{"formula": "MgCd3Te4", "sg": "I-42m", "xc": "PBEsol", "remark": "without LO-TO splitting", "highest phonon wavenumber at q = 0 (without LO–TO splitting) [cm⁻¹]": 247}
{"formula": "LaBrI2", "sg": "Cmcm", "case": "-1.5% biaxial strain in the (010) plane", "xc": "HSE06+D3", "remark": "without LO-TO splitting", "highest phonon wavenumber at q = 0 (without LO–TO splitting) [cm⁻¹]": 170}